Ta3Nb4VC8 in Cm was studied in r2SCAN meta-GGA, where its cell volume V equals 361.5 Å³ and its number of atoms in the cell equals 32.
Within PET-OMAD-S (machine-learned potential), indium monoantimonide-IV in Cmcm is found to have a cell volume V (24 atoms) of 652.0 Å³.
CaPtPd2 in P4/mmm was studied in PET-OMat-S (machine-learned potential), where its cell volume V (4 atoms) equals 70.15 Å³.
Within PET-OMat-S (machine-learned potential), BeHg3Te4 in P-43m is found to have a cell volume V of 262.4 Å³ and a number of atoms in the cell of 8.
Mo4FeB3 in I4/mcm was studied in r2SCAN meta-GGA, where its cell volume V equals 356.2 Å³ and its number of formula units Z equals 4.
NbWCN in P3m1 was studied in DFT (PBE), where its cell volume V (4 atoms) equals 43.26 Å³.
NaNiSbO4 in Imma was studied in PBE+U, where its cell volume V equals 357.3 Å³, its number of formula units Z equals 4 and its volume per atom equals 12.76 Å³.
Within MS2, VNi2Si in P21/m is found to have a cell volume V of 90.66 Å³ and a number of atoms in the cell of 8.
Within rigid-ion Morse (force field), lithium orthogermanate in Cmcm is found to have a cell volume V of 353.0 Å³ and a number of atoms in the cell of 36.
Within r2SCAN+rVV10, Mg2In2SeS4 in P-3m1 is found to have a cell volume V of 206.3 Å³ and a number of atoms in the cell of 9.
Na2W6N9 in P-62m was studied in r2SCAN meta-GGA, where its cell volume V (17 atoms) equals 193.5 Å³.
Within DFT-LDA, In2SbAs in P-4m2 is found to have a cell volume V of 366.1 Å³ and a number of formula units Z of 3.
silver aluminium oxide in I-42d was studied in PBEsol+D3, where its cell volume V equals 198.6 Å³, its number of formula units Z equals 4 and its volume per atom equals 12.41 Å³.
Within r2SCAN meta-GGA, YInF6 in R-3 is found to have a cell volume V (hexagonal axes, 24 atoms) of 416.4 Å³.
Within r2SCAN+U, Y3CoO6 in Cmc21 is found to have a cell volume V of 530.4 Å³, a number of formula units Z of 4 and a volume per atom of 13.26 Å³.
Within r2SCAN meta-GGA, AgCuRu2 in Pmmm is found to have a cell volume V (Z = 1) of 56.59 Å³.